First-principles data

Formula & Space group & Case & Functional & Remark & Magnetic moment per atom [μB/atom] \\
\hline
trigonal Zn$_{2}$BaF$_{6}$ & #162 & - & r²SCAN & - & 0.0 \\
Rb2KSiS3Cl & Cm & - & LDA & - & 0.0 \\
SiH3Br & Cmc21 & - & rev-vdW-DF2 & - & 0.0 \\
monoclinic MnSr$_{2}$SbO$_{6}$ & #12 & - & r²SCAN & - & 0.4 \\
trigonal GaNbSi & #153 & - & r²SCAN & - & 0.0 \\
cubic MoAgTl$_{2}$F$_{6}$ & #225 & - & r2SCAN+U & the magnetic order is undecided & 0.3 \\
monoclinic Cr$_{5}$CsS$_{8}$ & #12 & - & GGA-PBE & - & 0.0 \\
double perovskite strontium magnesium tungstate & #87 & - & r2SCAN+rVV10 & - & 0.0 \\
cubic europium(II) chloride & #225 & - & r²SCAN & - & 2.3 \\
tetragonal MgSc$_{2}$ & #139 & - & GGA-PBEsol & - & 0.3 \\
triclinic NaSb$_{5}$S$_{8}$ & #2 & - & r2SCAN+rVV10 & - & 0.0 \\
Li2CuAlAs2 & P-4m2 & - & r²SCAN & - & 0.0 \\
trigonal LiGe$_{2}$Cl$_{3}$ & #164 & - & r2SCAN+D4 & - & 0.0 \\
tetragonal VLi$_{3}$S$_{4}$ & #121 & - & GGA-PBE & - & 0.0 \\
monoclinic mercury tungstate & #15 & - & r2SCAN+rVV10 & - & 0.0 \\
TlNO3 & Pnma & - & r2SCAN+rVV10 & - & 0.0 \\
cubic Ni$_{3}$MnN & #221 & - & r²SCAN & - & 1.1 \\
Cr2As & P4/nmm & +2% biaxial strain in the (001) plane & LDA & - & 0.0 \\
TaV2B4 & Immm & - & GGA-PBE & - & 0.0 \\
SmMo₂Si₂C & No. 123 & - & r²SCAN & 4f moments left out & 0.0 \\
orthorhombic Cr$_{2}$KF$_{6}$ & #22 & - & r2SCAN+U & - & 0.0 \\
cubic vanadium(II) chloride & #225 & - & GGA-PBE & - & 1.0 \\
tetragonal Zn$_{3}$Cs$_{2}$S$_{4}$ & #132 & - & r²SCAN & - & 0.0 \\
LiLaS2 & R-3m & - & r2SCAN+rVV10 & - & 0.0 \\